compound	symmetry	case	theory	remark	result
Y2In2Se5S	Cm	-4.5% uniaxial strain parallel to [001]	PET-OMat-S+D3(BJ) (machine-learned potential)	-	minimum optical phonon frequency ω_min at the Γ point (imaginary modes negative) 24.92 cm-1
Sc2ZrNi4Si4	Immm	-	r2SCAN meta-GGA	-	elastic constant C44 105 GPa; elastic constant C55 112 GPa; elastic constant C66 120 GPa
Mg2IrIn3	P63/mmc	-	r2SCAN meta-GGA	-	5d orbital population per Ir atom (occupied states) 8.3; occupied Ir 5d band center relative to the Fermi level -2.34 eV; 5s orbital population per In atom (occupied states) 1.1; occupied In 5s band center relative to the Fermi level -6.22 eV; 5p orbital population per In atom (occupied states) 2.6; occupied In 5p band center relative to the Fermi level -3.62 eV
HfZrTiNb	P4mm	-	r2SCAN meta-GGA	-	hyperbolic bandwidth 0.00 eV; mean imaginary part of the interband dielectric function from 800 to 2500 nm 50
Sn2LaTaO6	R-3	-	SevenNet-0 (machine-learned potential)	-	formation energy from the elements -2.32 eV per atom
Ca2Ni4ZnP3	P-4m2	neutral phosphorus-site vacancy (5-fold site), supercell of 30 atoms	EV93	-	near-Fermi-level density of states (DOS, window half-width ≈ 0.4 eV) 0.500 states/eV per atom
Ba4SrO5	I4/m	-	HSE06 hybrid DFT	-	computed band gap Eg 3.49 eV
Ba2Cu3AgAs4	P-4m2	-	r2SCAN meta-GGA	-	reflectance (λ = 450 nm) 37 %; reflectance (λ = 550 nm) 29 %; reflectance (λ = 633 nm) 29 %; reflectance (λ = 650 nm) 32 %
Cs2BaFeI5F	Cm	-	r²SCAN+U	-	maximum atomic magnetic moment μ_max 3.30 μB; saturation magnetization 0.00 T; E(lowest non-FM order) − E(FM) -1 meV per magnetic atom
La2Au4AgGa3	C222	silicon replacing gallium (4-fold site), 1 out of 9	HSE06 hybrid DFT	-	near-Fermi-level density of states (DOS, window half-width ≈ 0.4 eV) 0.427 states/eV per atom
BaS(100) (Fm-3m)/SrAgP(10-12) (P63/mmc) interface	-	-	r²SCAN+rVV10 with HSE06 band edges	-	barrier height for holes going from BaS to SrAgP -2.84 eV; barrier height for electrons going from SrAgP to BaS -0.72 eV
NaNb3O6	Immm	temperature: 300	r2SCAN meta-GGA	-	r2SCAN BTE 4ph share of heat-carrying phonon scattering at room temperature 7.9 %; r2SCAN BTE mean free path Λ50 at 50% thermal conductivity accumulation at room temperature 47.2 nm
YLuO3	Pnma	(001) biaxial strain, ε = +4.5%	HISS	-	computed direct gap Eg,dir 6.547 eV
LaNi2Si2	C2/c	-	r2SCAN meta-GGA	-	spin polarization of the current (negative for minority spin) 0.00 %; minimum plasma energy ħω_p over all directions 2.65 eV; highest Drude plasma frequency along any direction 3.94 eV; resistivity scaling figure of merit ρ0 × λ 16.7 10⁻¹⁶ Ω m²; ρ0λ along the optimal transport axis 13.7 10⁻¹⁶ Ω m²; ρ0λ along the worst transport axis 25.0 10⁻¹⁶ Ω m²
Cd3SeTe2	P-3m1	-	r2SCAN meta-GGA	-	near-Fermi-level density of states (DOS, window half-width ≈ 0.2 eV) 0.306 states/eV per atom
LaAsO	P21/m	-	r2SCAN meta-GGA	-	cell volume per atom 20.7 A^3/atom
Cd4HgS4Te	I-4m2	-	AM05+U	doubtful: the gap is so narrow that the bands may be inverted	hole conductivity effective mass (directional harmonic mean) 0.152 mₑ
CrRu4Al3	I4/mmm	-	r2SCAN meta-GGA	-	lightness (L*) 83; CIE 1976 a* coordinate -1; colour coordinate b* 2; CIELAB chroma 2
AgNiGaAl	P4mm	-	DFT-LDA	-	formation energy from the elements -0.29 eV per atom
LaRu3B2(11-21) slab	P6/mmm	outermost layer LaRu2B2, subsurface Ru and, on the other side, outermost layer Ru, subsurface LaRu2B2	r2SCAN meta-GGA	-	average surface energy 1.94 J m⁻²; mean direction-averaged surface stress (tensile positive) 1.8 N/m
MnO3	Pm-3m	double counting: fixed, bands: pbesol, kelvin: 600	PBEsol+DMFT at 600 K with a fixed double counting	-	magnetic-ion contribution to the states at the poorer edge of the DMFT gap (0 if there is no gap or a wide band sets it) 0.00 %; mean long-time local moment on manganese in dynamical mean-field theory 0.38 μB
lithiowodginite (LiTa3O8)	-	tantalum-on-lithium antisite	r²SCAN with HSE06 band edges	further charges may be stable	full width at half maximum of the emission band at room temperature for hole capture at charge +3 0.57 eV
TlGdTe2	R-3m	-	r²SCAN+rVV10	-	specific heat cv at 298 K 0.159 J g⁻¹ K⁻¹
HfSe2 on PtS2	-	-	r²SCAN+rVV10 with HSE06 band edges	this method failed a lab check: barrier for holes	barrier height for holes going from PtS2 to HfSe2 -1.00 eV
LiZnP	P4/nmm	-	DFT (PBEsol)	-	minimum optical phonon frequency ω_min at the Γ point (imaginary modes negative) 122.9 cm-1
SrRuSi2	Cmcm	-	r2SCAN meta-GGA	-	net magnetization 0.00 μB per atom
Cd2SeS	I-42d	carriers: both	full matrix elements in PBEsol, on HSE06's bands	-	mobility of electrons from a full-matrix-element calculation 640 cm2/V·s; μh from full matrix elements 43 cm2/V·s
Li7O2I3	I4/mmm	-	DFT (PBEsol)	-	computed band gap Eg 4.06 eV
alpha-TiAu(110) slab	-	-	r2SCAN meta-GGA	-	electron work function 4.56 eV
BaTiO3	C2221	-	r²SCAN shifted to the HSE06 gap	-	direct absorption onset at α = 1 μm⁻¹ 4.00 eV; computed absorption onset relative to the band gap 0.40 eV; direct absorption onset at α = 10 μm⁻¹ 4.33 eV; coefficient of direct absorption for 589 nm light 0.00 per μm; maximum theoretical PV efficiency for a 0.5-micrometer-thick absorber (direct absorption only) 0.1 %
LiH2PO2	C2/m	-	r²SCAN+rVV10	-	exfoliation energy normalised by in-plane area 10.3 meV Å⁻²; energy cost per atom of exfoliating a layer 21 meV atom⁻¹; ionisation energy of the monolayer 6.60 eV; electron affinity of the monolayer 0.49 eV; overall nucleus-to-nucleus thickness of the 2D sheet 5.18 angstrom
Ba2WO5	Pnma	-	HSE06 hybrid DFT	-	net magnetization 0.00 μB per atom